First-principles data

Cs2NpBr6 (space group Fm-3m) by r²SCAN+U => Cs 5p electron count per atom (filled states) 6.0, occupied Cs 5p band center relative to the valence band maximum -6.64 eV, Np 6d electron count per atom (filled states) 2.3, Np 5f electron count per atom (filled states) 3.8, occupied Np 5f band center relative to the valence band maximum -0.76 eV, Br 4p electron count per atom (filled states) 5.4
BaPd3Sb (space group Imma) by DFT-r2SCAN => Drude plasma energy ħΩ_p 2.76 eV, rms electron group velocity at E_F 4.78 ×10⁵ m/s, ρ·λ 32.8 ×10⁻¹⁶ Ω m², lowest plasma frequency ω_p 2.44 eV, largest principal plasma frequency 3.05 eV, electrical resistivity times electron mean free path (ρ·λ) for transport along the best axis 28.8 ×10⁻¹⁶ Ω m²